DFT results

tetragonal Mo2NbTi (space group P4/mmm) by r2SCAN => hyperbolic bandwidth 0.00 eV, mean interband ε″ (800–2500 nm) 36